DFT results

Task: estimate the Hartree-Fock result for tetragonal Na₂K₂SSe (No. 99).
Answer: cell volume V 178.5 Å³ and number of formula units Z 1

Q: What does r2SCAN give for cubic InCo₄Ti (No. 216)?
A: The cell volume V is 316.3 Å³ and the number of formula units Z is 4.

Task: estimate the PBEsol result for tetragonal RhW₄ (No. 87).
Answer: cell volume V (10 atoms) 153.9 Å³

Task: estimate the r2SCAN result for Ba4MgZn (P4/mmm).
Answer: cell volume V 282.7 Å³ and number of formula units Z 1